Simulation summary

Within HSE06 + SOC, the AlAsSb (81.25% Sb)/InAs heterojunction, strained to InAs0.875P0.125 (001) is found to have a conduction band step from AlAs0.1875Sb0.8125 to InAs of -1.297 eV, a valence band step from InAs to AlAs0.1875Sb0.8125 of 0.106 eV, a calculated energy gap of AlAs0.1875Sb0.8125 of 1.493 eV and a calculated energy gap of InAs of 0.303 eV.